NiOsO₄ in I4₁md, tetragonal
functional: r2SCAN+U
unit cell volume (Z = 4): 250.6 Å³